Computed values

r2SCAN+rVV10 with HSE06 band edges predicts that the tetragonal Pa(101)/tetragonal AgInTe₂(110) interface (remark: this method failed a lab check: a barrier's change between two metals on one substrate) has a Schottky barrier height for electrons of -0.0844 eV and a Schottky barrier height for holes of 0.881 eV. r2SCAN+rVV10 with HSE06 band edges gives Fd-3m Bi2Ir2O7(111) on R-3m RbLuSe2(0001) (remark: this method failed a lab check: a barrier's change between two metals on one substrate) a Schottky barrier height for electrons of 2.66 eV and a Schottky barrier height for holes of 0.00 eV.